Within r2SCAN, SrAu2Ga2 [I4/mmm, #139] is found to have a principal EFG component Vzz at the Sr site of -1.74 ×10²¹ V/m², a strontium electric field gradient (EFG) asymmetry parameter of 0.00, a Sr quadrupolar coupling constant CQ (absolute value) of 12.9 MHz, a highest zero-field quadrupole resonance frequency of the Sr nuclei of 2.14 MHz, a principal EFG component Vzz at the Ga site of 0.87 ×10²¹ V/m² and a gallium electric field gradient (EFG) asymmetry parameter of 0.00. Within r2SCAN, VRhGa [P63/mmc] is found to have a principal EFG component Vzz at the Ga site of 2.32 ×10²¹ V/m², a gallium electric field gradient (EFG) asymmetry parameter of 0.00, a Ga quadrupolar coupling constant CQ (absolute value) of 9.58 MHz and a highest zero-field quadrupole resonance frequency of the Ga nuclei of 4.79 MHz. Within r2SCAN, Pd7SnGe2 [I4/mmm, #139] is found to have a principal EFG component Vzz at the Sn site of -2.55 ×10²¹ V/m², a tin electric field gradient (EFG) asymmetry parameter of 0.00, a principal EFG component Vzz at the Ge site of -1.26 ×10²¹ V/m², a germanium electric field gradient (EFG) asymmetry parameter of 0.00, a Ge quadrupolar coupling constant CQ (absolute value) of 5.97 MHz and a highest zero-field quadrupole resonance frequency of the Ge nuclei of 0.994 MHz. Within r2SCAN+rVV10, LiCe5Te8 [C2, #5] is found to have a principal EFG component Vzz at the Li site of 0.056 ×10²¹ V/m², a lithium electric field gradient (EFG) asymmetry parameter of 0.62, a Li quadrupolar coupling constant CQ (absolute value) of 0.054 MHz and a highest zero-field quadrupole resonance frequency of the Li nuclei of 0.029 MHz.